First-principles data

Calculations on PtRuGeSi (Pmc2₁, no. 26) with MACE-MPA-0 (machine-learned potential) yield a unit-cell volume of 121.9 Å³ and a number of atoms in the cell of 8.